Computed values

| compound | space group | functional | result |
|---|---|---|---|
| C18H18FNO | No. 2 | r2SCAN+rVV10 | effective mass of electrons 4.50 m_0 |
| TiO2(101) (I41/amd) grown on ZrS3(001) (P21/m) | - | r2SCAN+rVV10 with HSE06 band edges | E_v(film) - E_v(substrate) -1.51 eV; E_c(film) - E_c(substrate) 0.12 eV |